Within DFT (PBE), YCuAl₃ (space group I4mm) is found to have a volume of the conventional unit cell (Z = 2) of 183.4 Å³.
Within SevenNet-l3i5 (machine-learned potential), TiVTaC₃ (space group Imm2) is found to have a conventional cell volume (Z = 2) of 122.7 Å³ and a volume per atom of 10.22 Å³.